compound, symmetry, method, real part of the dielectric constant at a wavelength of 633 nm, Im(ε) at 633 nm
Ba2Pd4Sn3, Cmce, r2SCAN meta-GGA, -4.2, 11